According to PET-OMat-S (machine-learned potential), NiPt3RhW (Cmcm, No. 63) has a cell volume V of 351.9 Å³ and a number of atoms in the cell of 24. According to r2SCAN+rVV10, RuCo5 (Cmmm) has a unit cell volume (12 atoms) of 136.9 Å³.